{"compound": "nickel silicide NiSi", "space_group": "C2/m", "method": "HISS", "conventional cell volume (16 atoms) [Å³]": 185.8, "volume per atom [Å³]": 11.61}
{"compound": "rhombohedral BaTiO3", "method": "RPBE", "unit-cell volume (hexagonal axes) [Å³]": 211.2, "number of formula units Z": 3}